1. Co4 Fe3 Pt3 [P3m1]: HSE computed band gap 0.0 eV
2. Fe3Co2Ga3 [R3m]: r²SCAN magnetisation 1.19 T, spin polarisation at Fermi level -41 %
3. Na2 Np1 Sc2 Se6 [C2/m]: r2SCAN+rVV10 hole mass (along a) 3.3 m_e, hole mass (along b) 5.1 m_e
4. FeO2 [P42/mnm], double counting: following, bands: pbesol, kelvin: 600: PBEsol+DMFT at 600 K, paramagnetic gap of the paramagnet by DMFT 0.7 eV, paramagnet's largest lasting local moment along one axis by DMFT 3.75 μB, largest instantaneous local moment along one axis by DMFT 3.88 μB
5. Bi1 In1 S2 [R-3m], (0001) facet, outermost layer half a layer of Bi, subsurface S: r2SCAN+rVV10 work function 3.5 eV
6. Al3 Fe1 La1 [Pm-3m]: r²SCAN interband ε2 (3 eV) 15, interband ε2 (5 eV) 6.0
7. Fe4 Nb1 Zr1 [P-3m1]: r²SCAN energy of formation -0.1 eV/atom
8. B5 Ca1 F3 O7 [Cmc2_1]: r²SCAN mean Bader charge (Ca) 1.72 e, mean Bader charge (B) 2.45 e, mean Bader charge (O) -1.63 e, mean Bader charge (F) -0.86 e
9. Ca1 Cu4 In1 [F-43m], (100) facet, outermost layer half a layer of Ca, subsurface 2 Cu: r²SCAN outer atoms move out from slab middle (Ca) -0.02 Å
10. Cr1 In1 O3 [R-3], at 600 K: r2SCAN+U median free path (heat carriers) 50 nm, median speed (heat carriers) 3.5 km/s, median lifetime (heat carriers) 12 ps
11. Ba3HfF10 [Cmcm], F vacancy, site 8f at 0 0.4 0.04: r2SCAN with HSE06 band edges unpaired electrons (charge +1) 0.00, unpaired electrons (charge 0) 1
12. B2PSb [I-42d]: r²SCAN bulk modulus 135 GPa
13. Mg9 Si5 [R-3]: r²SCAN mean Bader charge (Mg) 1.54 e, mean Bader charge (Si) -2.78 e
14. YScRuIn [P4mm]: r²SCAN nearest neighbours (Sc–Ru) 2.77 Å, nearest neighbours (Y–Ru) 2.97 Å, nearest neighbours (Sc–In) 3.09 Å
15. Cs2Sn3Sb2S10 [P21/c]: r2SCAN with spin–orbit coupling valence spin splitting 0.00 meV, valence spin splitting coefficient α 0.00 eV Å, conduction spin splitting 0.00 meV, conduction spin splitting coefficient α 0.00 eV Å
16. NbB(010) with a NbC(100) overlayer: r2SCAN+rVV10 work of separation 5.75 J/m², shortest distance across 2.09 Å, contact potential -0.292 eV
17. CuS [C2/m]: PBEsol+DMFT largest lasting moment of a d shell in the paramagnet 0.013 μB, largest instantaneous moment of a d shell 0.433 μB, mass enhancement of the quasiparticles 1.004
18. Au3 In2 Pd2 [C2/m]: r²SCAN permittivity at 633 nm (ε1) -8.2, permittivity at 633 nm (ε2) 9.0
19. Br6 Mg1 Tl1 U1 [P-31c]: r2SCAN+U mean Bader basin volume (Tl) 34.7 Å³, mean Bader basin volume (Mg) 6.1 Å³, mean Bader basin volume (U) 23.1 Å³, mean Bader basin volume (Br) 42.1 Å³
20. Al1 Ba1 Mg1 Pd1 [R3m], (11-20) facet, 4.5 Å film: r²SCAN surface energy 0.8 J/m2
21. Ga2 Te3 [I4_1md]: HSE computed band gap 1.6 eV; vs experiment: Ga2 Te3 (defect zincblende, F-43m): band gap 1.35 eV
22. Ag1 Br1 Hg1 S1 [Pmma]: r2SCAN with spin–orbit coupling undoped Seebeck coefficient (a, 900 K) -809 μV/K, undoped Seebeck coefficient (b, 900 K) -532 μV/K, undoped Seebeck coefficient (c, 900 K) -827 μV/K
23. Ag3 Cr1 F6 [R-3c]: r2SCAN+U mean Bader basin volume (Ag) 19.1 Å³, mean Bader basin volume (Cr) 7.4 Å³, mean Bader basin volume (F) 13.1 Å³
24. F1 Ga1 O1 [Fddd]: r²SCAN hole mass (along b) 0.76 m_e, hole mass (along a) 0.77 m_e, hole mass (along c) 5.7 m_e
25. ordered LaGa1.5Al0.5 [Fmmm]: r²SCAN wavelength (dip in reflectance) 580 nm, reflectance (dip in reflectance) 44 %
26. As1 O4 Sm1 [I4_1/a], electrons as charge carriers: r2SCAN with spin–orbit coupling Seebeck coefficient at 900 K (doping 1e+18 per cm³) -737 μV/K, Seebeck coefficient at 900 K (doping 1e+19 per cm³) -540 μV/K, Seebeck coefficient at 900 K (doping 1e+20 per cm³) -348 μV/K, Seebeck coefficient at 900 K (doping 1e+21 per cm³) -175 μV/K
27. Cd1 Se1 Te2 Zn2 [I-4m2]: HSE12 computed band gap 2.0 eV
28. ordered Rb0.5K0.5ScS2 [P-6m2], neutral vacant S site (site 1 of 2), 32-atom cell: AM05 (remark: doubtful) net spin moment of the cell 0.265 μB, largest spin moment on one atom 0.026 μB
29. Al1 Se8 Ti4 [F-43m]: r²SCAN nearest neighbours (Al–Se) 2.41 Å, nearest neighbours (Ti–Se) 2.50 Å
30. Au2 Ge1 La2 Pd4 [I4/mmm]: r²SCAN interband ε2 (3 eV) 10, interband ε2 (5 eV) 5.8
31. Au1 Bi1 Se3 Sr1 [P2_1/m]: r2SCAN+rVV10 quadrupole coupling size (Bi) 140 MHz, highest NQR line (Bi) 23.1 MHz
32. D0a TaNi3: GGA-PBEsol density of states within about 0.2 eV of the Fermi level 0.614 states/eV per atom